Computed values

Zr8ON2 in No. 12, (010) facet | r²SCAN | E_surf: 1.9 J/m^2
Nd2Zn6PbGe2 in No. 38, (013) facet | r²SCAN | E_surf: 0.9 J/m^2